First-principles data

Crystal & Symmetry & Functional & Position of the reflectivity dip [nm] & dip reflectivity R$_{dip}$ [%] \\
\hline
tetragonal scandium iridium silicide ScIr$_2$Si$_2$ & P4/nmm & DFT-r2SCAN & 470 & 44 \\